Simulation summary

## MnLaN$_2$ (space group Pmmn)
r2SCAN meta-GGA results
cell volume V: 107.4 Å³
number of formula units Z: 2

## SrZn2N2 (space group P-3m1)
r2SCAN meta-GGA results
cell volume V (5 atoms): 67.10 Å³

## InBi$_4$Te$_7$ (space group P$\bar{3}$m1)
r²SCAN+rVV10 results
volume of the conventional unit cell: 408.4 Å³
number of atoms in the cell: 12
volume per atom: 34.03 Å³

## ZrAs$_2$O$_6$F$_2$ (space group P$\bar{3}$m1)
r²SCAN+D3(BJ) results
volume of the unit cell (11 atoms): 159.9 Å³
volume per atom: 14.54 Å³

## rhombohedral Ir₄BiSb₃Se₄ (space group R3)
r2SCAN meta-GGA results
volume of the conventional unit cell (hexagonal axes): 736.3 Å³
number of atoms in the cell: 36
volume per atom: 20.45 Å³

## Ta2Ru2NiCo3 (space group C2/m)
MACE-MPA-0 (machine-learned potential) results
volume of the unit cell: 211.3 Å³
number of atoms in the cell: 16

## Ra4Bi2O9 (space group P-1)
r2SCAN meta-GGA results
conventional cell volume (Z = 2): 560.7 Å³

## Ni2AlBi (space group Pmn21)
PET-OMat-S (machine-learned potential) results
cell volume V: 127.5 Å³
number of atoms in the cell: 8
volume per atom: 15.93 Å³

## GaAl$_2$Te$_3$ (space group C2/m)
PET-OMat-S (machine-learned potential) results
conventional cell volume: 616.6 Å³
number of formula units Z: 4
volume per atom: 25.69 Å³

## SnMo$_2$N (space group P6$_3$/mmc)
GGA-PBEsol results
conventional cell volume: 115.8 Å³
number of atoms in the cell: 8

## wurtzite GaP (space group P63mc)
GFN1-xTB (tight binding) results
unit cell volume: 90.13 Å³
number of atoms in the cell: 4

## HfCaRb$_2$Se$_4$ (space group C2/m)
GGA-PBE results
volume of the unit cell: 477.6 Å³
number of atoms in the cell: 16

## Cd$_4$SnSeTe$_4$ (space group R3m)
r2SCAN meta-GGA results
unit cell volume (hexagonal axes): 1071 Å³
number of formula units Z: 3

## YAlO3 (space group Imma)
GGA-PBEsol results
volume of the unit cell: 201.5 Å³
number of atoms in the cell: 20
volume per atom: 10.07 Å³

## TaCo2Al5 (space group I4/mmm)
PET-OMat-S (machine-learned potential) results
unit cell volume: 221.9 Å³
number of formula units Z: 2

## Ti3TaNb2C6 (space group P2/m)
r2SCAN meta-GGA results
unit cell volume (Z = 1): 128.6 Å³